DFT results

crystal & symmetry & theory & result \\
\hline
Gd11Y5O24 & C2 & r2SCAN & energy above the ground-state hull 0.0 meV atom⁻¹; crystal binding energy relative to isolated atoms 7.09 eV/atom; theoretical density 6.86 g/cm3 \\
InBaCsF6 & No. 74 & r2SCAN & energy above the ground-state hull 55 meV atom⁻¹; crystal binding energy relative to isolated atoms 4.48 eV/atom; theoretical density 4.48 g/cm3 \\
Ga2Ge2O7 & C2/m & r2SCAN & energy above the ground-state hull 82 meV atom⁻¹; crystal binding energy relative to isolated atoms 4.89 eV/atom; theoretical density 5.33 g/cm3 \\
AgK2H3 & No. 64 & r2SCAN & energy above the ground-state hull 0.0 meV atom⁻¹; crystal binding energy relative to isolated atoms 2.14 eV/atom; theoretical density 2.82 g/cm3 \\
diuranium oxide phosphate (U2O(PO4)2) & No. 64 & r2SCAN+U & energy above the ground-state hull 0.0 meV atom⁻¹; theoretical density 5.51 g/cm3 \\
Ba2CeAg2S5 & C2/m & r2SCAN+rVV10 & energy above the ground-state hull 0.0 meV atom⁻¹; crystal binding energy relative to isolated atoms 4.75 eV/atom; theoretical density 5.21 g/cm3 \\
Cs5H2F3 & No. 12 & r2SCAN+rVV10 & energy above the ground-state hull 34 meV atom⁻¹; crystal binding energy relative to isolated atoms 2.96 eV/atom; theoretical density 4.11 g/cm3 \\
Na6OCl4 & No. 167 & r2SCAN & energy above the ground-state hull 44 meV atom⁻¹; crystal binding energy relative to isolated atoms 3.17 eV/atom; theoretical density 2.15 g/cm3 \\
Li10PbSi2O10 & C2/m & r2SCAN & energy above the ground-state hull 2 meV atom⁻¹; crystal binding energy relative to isolated atoms 4.81 eV/atom; theoretical density 3.61 g/cm3; formation energy E_f calculated with spin–orbit coupling (SOC) -2.354 eV/atom \\
Rb2K3Br5 & C2/m & r2SCAN+rVV10 & energy above the ground-state hull 44 meV atom⁻¹; crystal binding energy relative to isolated atoms 3.12 eV/atom; theoretical density 3.04 g/cm3 \\
Cs2IrCl4F2 & C2/m & r2SCAN+rVV10 & energy above the ground-state hull 40 meV atom⁻¹; crystal binding energy relative to isolated atoms 3.62 eV/atom; theoretical density 4.59 g/cm3; formation energy E_f calculated with spin–orbit coupling (SOC) -1.839 eV/atom \\
Cr2InNa3S6 & No. 12 & r2SCAN & energy above the ground-state hull 17 meV atom⁻¹; crystal binding energy relative to isolated atoms 3.73 eV/atom; theoretical density 3.51 g/cm3 \\
CrSc3Na3O8 & No. 166 & r2SCAN+U & energy above the ground-state hull 66 meV atom⁻¹; theoretical density 3.55 g/cm3 \\
RbCrP2S7 & C2 & r2SCAN & energy above the ground-state hull 0.0 meV atom⁻¹; crystal binding energy relative to isolated atoms 3.61 eV/atom; theoretical density 2.58 g/cm3 \\
Sn2PdNiTi2 & No. 6 & r2SCAN & energy above the ground-state hull 12 meV atom⁻¹; crystal binding energy relative to isolated atoms 4.70 eV/atom; theoretical density 7.50 g/cm3; formation energy E_f calculated with spin–orbit coupling (SOC) -0.596 eV/atom \\
V3Sn3Cr2Li4O16 & No. 1 & r2SCAN+U & energy above the ground-state hull 72 meV atom⁻¹; theoretical density 4.98 g/cm3; formation energy E_f calculated with spin–orbit coupling (SOC) -2.230 eV/atom \\
BiLiRb2F6 & No. 225 & r2SCAN & energy above the ground-state hull 39 meV atom⁻¹; crystal binding energy relative to isolated atoms 3.92 eV/atom; theoretical density 5.11 g/cm3; formation energy E_f calculated with spin–orbit coupling (SOC) -2.798 eV/atom \\
RuMgRbCl6 & No. 149 & r2SCAN+rVV10 & energy above the ground-state hull 44 meV atom⁻¹; crystal binding energy relative to isolated atoms 3.53 eV/atom; theoretical density 2.82 g/cm3 \\
RuRhNiO6 & No. 163 & r2SCAN+U & energy above the ground-state hull 97 meV atom⁻¹; theoretical density 6.31 g/cm3 \\
Li5ThP3 & Cmcm & r2SCAN & energy above the ground-state hull 50 meV atom⁻¹; crystal binding energy relative to isolated atoms 3.65 eV/atom; theoretical density 4.00 g/cm3; formation energy E_f calculated with spin–orbit coupling (SOC) -0.989 eV/atom \\
C28H18N6O10Zn2 & No. 2 & r2SCAN+rVV10 & energy above the ground-state hull 250 meV atom⁻¹; crystal binding energy relative to isolated atoms 5.28 eV/atom; theoretical density 1.93 g/cm3 \\
Zn3PBr2Cl & No. 6 & r2SCAN+rVV10 & energy above the ground-state hull 0.0 meV atom⁻¹; crystal binding energy relative to isolated atoms 2.68 eV/atom; theoretical density 3.99 g/cm3 \\
SrYbCN2Cl2 & No. 8 & r2SCAN & energy above the ground-state hull 24 meV atom⁻¹; crystal binding energy relative to isolated atoms 5.12 eV/atom; theoretical density 4.50 g/cm3; formation energy E_f calculated with spin–orbit coupling (SOC) -1.736 eV/atom \\
Na2MnCl6 & R-3 & r2SCAN+U+rVV10 & energy above the ground-state hull 14 meV atom⁻¹; theoretical density 2.55 g/cm3 \\